[r2SCAN+rVV10] Cu2SnTe3(101) surface [Imm2]: surface formation energy = 0.42 J/m^2
[r2SCAN] Cu3Au-type Pt3In(110) surface: surface formation energy = 1.58 J/m^2
[r2SCAN] Tl3VSe4(021) surface [Pnma]: surface formation energy = 0.15 J/m^2
[r2SCAN] ordered Sn0.125Ge0.875P2(100) surface [Pm], another cut: surface formation energy = 0.05 J/m^2
[r2SCAN+rVV10] Hf2CuAl3(10-14) surface [R-3m]: surface formation energy = 2.27 J/m^2
[r2SCAN] RbBaBi [P-62m], (10-10) surface: surface formation energy = 0.38 J/m^2
[r2SCAN+rVV10] Sc3MgAu4(211) surface [Im-3m]: surface formation energy = 1.48 J/m^2
[LDA] RuRh2(001) surface [I4/mmm], 22.7 Å film (remark: doubtful: it includes the strain energy of another functional's geometry): surface formation energy = 2.86 J/m^2